Calculated properties

r²SCAN+rVV10 run on orthorhombic TlRb5Se4 (Pmmn), (031) slab (remark: may be polar) finished: surface energy = 0.27 J/m^2
GGA-PBEsol run on orthorhombic TiGe2 (Cmcm) finished: magnetic moment = 0.00 μB per atom
r²SCAN+rVV10 run on tetragonal PrOBr (P4/nmm) (remark: without LO-TO splitting) finished: maximum zone-center phonon frequency (no LO-TO splitting) = 468 cm^-1
r²SCAN + SOC run on monoclinic Pb2LiBrCl4 (C2/m) finished: spin splitting of the valence band = 0.00 meV, spin-splitting parameter α of the valence band = 0.00 eV Å, magnitude of the conduction-band spin splitting = 0.00 meV, CB spin-splitting coefficient α = 0.00 eV Å
r²SCAN run on Ca3Ni6IrB2 (R-3m) finished: electronic density of states N(E_F) with SO coupling = 0.55 per eV per atom, E_coh with spin-orbit coupling = 4.75 eV atom⁻¹
r²SCAN run on PrNiGa (Pnma) finished: Ga quadrupolar coupling magnitude = 17.0 MHz, maximum gallium nuclear quadrupole resonance (NQR) frequency = 8.90 MHz
r²SCAN run on tetragonal Ga3V4 (I4/mmm) finished: orbital-resolved DOS at E_F for V 3d (eV⁻¹ per V atom) = 1.16, orbital-resolved DOS at E_F for Ga 4s (eV⁻¹ per Ga atom) = 0.035, orbital-resolved DOS at E_F for Ga 4p (eV⁻¹ per Ga atom) = 0.13
HSE run on monoclinic UCaNa2O4 (P2/m) finished: maximum absolute site-projected moment within U spheres = 1.62 Bohr magnetons
PBEsol+DMFT run on cubic Pt3Co (Pm-3m), uniaxial strain ε = -1.5% along [110] finished: calculated band gap E_g = 0.00 eV
HSE run on antiperovskite SnSr3O (Pm-3m) (remark: without spin-orbit coupling) finished: calculated band gap E_g = 0.16 eV
PBEsol+DMFT run on orthorhombic GaAlPt2Rh (Cmmm), 1/1 superlattice finished: maximum long-time d-shell magnetic moment in the paramagnetic phase = 0.000 Bohr magnetons, largest instantaneous d-shell moment m_inst = 1.139 Bohr magnetons, quasiparticle mass renormalization = 1.019
r²SCAN run on orthorhombic AlAuLa (Pnma) finished: elastic constant C44 = 41.9 GPa, elastic constant C55 = 25.7 GPa, elastic constant C66 = 26.5 GPa
r²SCAN run on Ca3GaAlSn2 (Imm2) finished: DOS at E_F = 0.26 per eV per atom
r²SCAN+rVV10 run on I41/amd Zr9S2(001) on top of I4/mmm Ca2ZnN2(001) finished: shortest distance across the interface = 2.03 angstrom, potential step due to the interface dipole = 2.31 eV
DD-RSH-CAM run on monoclinic ordered Sn0.5Ge0.5Se0.75Te0.25 (Pm), +4.5% [010] uniaxial strain, lateral dimensions fixed finished: calculated band gap E_g = 1.06 eV
r²SCAN run on orthorhombic TiHfZnO5 (Pmma), (011) slab finished: surface energy = 0.79 J/m^2